G0W0 and the Wannier-Mott model, for the lowest exciton, which may be dark or indirect gives Ga₄SnS₇ (Pc, No. 7) (single point on the r2SCAN geometry) (remark: estimated for the indirect exciton, with the direct one at 3.80 eV, and with the binding by the Wannier–Mott model) a theoretical optical gap E_opt of 3.60 eV. In the lab, Ga4SnS7 (Pc) shows a band gap of 3.1 eV (monoclinic).